DFT results

Compound & Space group & Case & Functional & Remark & Result \\
\hline
Li$_{2}$PtH$_{6}$ & Fm$\bar{3}$m & - & r²SCAN & - & energy above hull 0.0 meV/atom; cohesive energy 2.96 eV/atom; density 4.77 g/cm³; formation energy with spin-orbit coupling -0.426 eV/atom \\
Al$_{2}$O$_{3}$ & - & migration of the N interstitial, θ-phase, 1- charge state & RPA+ on r2SCAN's orbitals & this method missed its lab check & migration barrier (along [0 1 0]) 0.93 eV \\
C$_{20}$H$_{10}$O$_{18}$Sm$_{2}$ & P$\bar{1}$ & - & r2SCAN+rVV10 & - & mean Bader basin volume (Sm) 14.5 Å³; mean Bader basin volume (H) 3.7 Å³; mean Bader basin volume (C) 7.8 Å³; mean Bader basin volume (O) 15.3 Å³ \\
Sc$_{4}$NO$_{3}$ & Pm$\bar{3}$m & - & SevenNet-l3i5 (machine-learned potential) & - & bulk modulus 185 GPa \\
SrAg$_{2}$Ge$_{2}$ & I4/mmm & - & r²SCAN & - & phonon energy below which half of the resistivity at 77 K lies 10 meV \\
PdAuF$_{5}$ & P$\bar{1}$ & - & r²SCAN & - & formation energy -1.28 eV/atom \\
Cu$_{3}$(PO$_{4}$)F$_{3}$ & R3 & - & r²SCAN & - & electron density of states mass 4.5 m_e; effective density of conduction states at 300 K 2.4e+20 per cm³; distance to the next conduction band of its spin 0.11 eV; hole mass 21 m_e; hole density of states mass 25 m_e; effective density of valence states at 300 K 3.1e+21 per cm³ \\
NiPdPtAl & Pmmm & - & r²SCAN & metallic, and in good metals electrons carry most of the heat & bulk over shear modulus 2.36; longitudinal sound speed 5.20 km/s; transverse sound speed 2.71 km/s; mean sound speed 3.03 km/s; Debye temperature 379 K; minimum lattice thermal conductivity 1.0 W/(m K) \\